First-principles data

r2SCAN gives Be3P2 (space group I-42d) a magnetic moment of 0.00 μB/formula unit.
r2SCAN gives CoO (space group R3m) a magnetic moment of 0.00 μB/formula unit.
r2SCAN predicts that Ta4Ni2Pt3 (space group Immm) has a magnetic moment of 0.00 μB/formula unit.
r2SCAN predicts that Cu9Co2Sb (space group P-3m1) (remark: not the ground state) has a magnetic moment of 3.91 μB/formula unit.
r2SCAN gives MnNiAl (space group P4/mmm) a magnetic moment of 0.00 μB/formula unit.
r2SCAN predicts that IrO3 (space group R-3c) has a magnetic moment of 0.00 μB/formula unit.
revTPSS gives Ruddlesden–Popper Sr3Co2O5Cl2 (remark: other calculations of this phase find no net moment) a magnetic moment of 3.53 μB/formula unit.
r2SCAN predicts that K3CuO2I (space group P2_1/m) (remark: the magnetic order is undecided) has a magnetic moment of 0.00 μB/formula unit.
PBE predicts that CsKSe (space group P4/nmm) has a magnetic moment of 0.00 μB/formula unit.
r²SCAN+rVV10 gives Ru4NiAu (space group P4/mmm) (remark: doubtful; another spin order may be lower) a magnetic moment of 1.02 μB/formula unit.
revTPSS predicts that CaCu5-type LaCo5 has a magnetic moment of 7.11 μB/formula unit.
r2SCAN gives Fe6GeSi (space group P4/mmm) a magnetic moment of 15.26 μB/formula unit.